Simulation summary

| crystal | symmetry | method | result |
|---|---|---|---|
| Y₂BiTe | R-3m, no. 166 | r²SCAN+rVV10 | conventional cell volume (hexagonal axes) 360.7 Å³; number of formula units Z 3; volume per atom 30.06 Å³ |
| Hf₃ZrN₄ | Cmmm, no. 65 | SevenNet-0 (machine-learned potential) | unit-cell volume 189.5 Å³; number of formula units Z 2 |
| PdAu | Pm-3m, no. 221 | BEEF-vdW | cell volume V 34.50 Å³; number of formula units Z 1 |
| Ra₃Mn₄O₉ | P-6m2, no. 187 | r²SCAN+U | cell volume V (Z = 1) 224.5 Å³; volume per atom 14.03 Å³ |
| MgCd₂ZnO₄ | R3m, no. 160 | PET-OMat-S (machine-learned potential) | volume of the unit cell (hexagonal axes) 350.1 Å³; number of formula units Z 3; volume per atom 14.59 Å³ |
| Mg₃ZnO₄ | Pm-3m, no. 221 | r2SCAN | cell volume 75.28 Å³; number of formula units Z 1; volume per atom 9.410 Å³ |
| Ti₃CrC₂As₂ | P3m1, no. 156 | r2SCAN | unit cell volume 103.3 Å³; number of formula units Z 1 |
| AgGaTe₂ | I-42d, no. 122 | LDA | cell volume V (Z = 4) 459.5 Å³ |
| Sc₂Ni₂Sn | P4/mbm, no. 127 | LDA | volume of the conventional unit cell (Z = 2) 158.5 Å³ |
| RaSnO₃ | R-3m, no. 166 | r2SCAN | unit cell volume (hexagonal axes) 721.4 Å³; number of formula units Z 9 |
| BaNiGa2 | Cmcm | r2SCAN | conventional cell volume 350.7 Å³; number of atoms in the cell 16; volume per atom 21.92 Å³ |
| In2GaAs3 | Cc | PET-MAD-S 1.6 (machine-learned potential) | unit-cell volume 634.5 Å³; number of formula units Z 4 |
| LaPt2Ni3 | P6/mmm | PET-OMat-S (machine-learned potential) | cell volume V (6 atoms) 98.28 Å³ |
| Al₂B₂NAs₃ | Amm2, no. 38 | vdW-DF3-opt1 | unit cell volume 244.9 Å³; number of atoms in the cell 16; volume per atom 15.31 Å³ |
| fcc Pd | - | GFN1-xTB (tight binding) | unit-cell volume 63.31 Å³; number of atoms in the cell 4 |
| Pd₃Al | Pm-3m, no. 221 | r2SCAN | unit cell volume (4 atoms) 58.18 Å³ |